First-principles data

Task: estimate the r²SCAN result for Ga₂CoMg₂ (No. 139).
Answer: total magnetic moment 1.04 μB per formula unit